{"compound": "LiCa₂Pd₆", "space_group": "Fm3̄m", "method": "r²SCAN", "total magnetic moment per atom [μ_B/atom]": 0.00}
{"compound": "Mg₂FeIrO₆", "space_group": "R3", "method": "r2SCAN+U", "total magnetic moment per atom [μ_B/atom]": 0.30}